DFT results

Within Boltzmann equation in the hybrid HSE06, LaZnAlP2O (R3m, no. 160) (temperature: 300) is found to have a κl,avg (HSE06, T = 300 K) of 10.2 W/m-K, a lowest principal lattice thermal conductivity (LTC) at 300 K from an HSE06 phonon BTE calculation of 7.56 W/m-K, a ratio of maximum to minimum directional lattice thermal conductivity at 300 K from the Boltzmann transport equation with HSE06 of 1.52, a phonon ⟨Γ/ω⟩ at 300 K (HSE06, BTE) of 1.34 % and a ratio of coherences' conductivity κC to total lattice thermal conductivity at 300 K (Boltzmann equation, HSE06) of 0.84 %.